1. HoHSe (P-6m2): r2SCAN meta-GGA (remark: signs depend on the cell's orientation) electrons' part of the Pockels coefficient (r22) 0.67 pm/V